First-principles data

r2SCAN+rVV10 predicts that barium hexafluoroarsenate (Ba(AsF6)2) (P1, triclinic) has a heat capacity C<sub>v</sub> at 50 K of 80 J/(mol K), a heat capacity C<sub>v</sub> at 100 K of 142 J/(mol K), a heat capacity C<sub>v</sub> at 200 K of 237 J/(mol K), a heat capacity C<sub>v</sub> at 298 K of 291 J/(mol K), a heat capacity C<sub>v</sub> at 600 K of 348 J/(mol K) and a heat capacity C<sub>v</sub> at 1000 K of 364 J/(mol K).

DFT-r2SCAN predicts that MgCu<sub>3</sub>Ga<sub>3</sub> (R-3, rhombohedral) has an energy above the hull (EAH) of 49 meV per atom, an E<sub>coh</sub> per atom of 3.26 eV atom⁻¹, a DOS at E<sub>F</sub> of 0.22 per eV per atom, a bare Sommerfeld coefficient of 3.64 mJ/(mol K²) and a density of 6.44 g/cc.

DFT-r2SCAN predicts that Ag<sub>3</sub>In:Ni (2 Ni_Ag per 15 Ag sites) has a ΔV/V on formation from the elements of -6.74 %, a formation enthalpy ΔH<sub>f</sub> of -0.0177 eV/atom and a signed distance to the convex hull of competing phases (negative if stable) of 0.056 eV/atom.

DFT-r2SCAN gives the Pd<sub>2</sub>Zn phase a ΔV/V on formation from the elements of -2.96 %, a formation enthalpy ΔH<sub>f</sub> of -141.6 kJ/mol and a signed distance to the convex hull of competing phases (negative if stable) of -25.2 kJ/mol.